Simulation summary

In2AgSbTe2 [Cmc21, no. 36] | r²SCAN+rVV10 and r²SCAN | C44: 11.2 GPa | C55: 10.7 GPa | C66: 13.2 GPa
monoclinic HfO2 [P21/c, no. 14], interstitial Ag (Ag_{i}) diffusion, +1 charge state | HSE06 | three-dimensional migration energy: 2.56 eV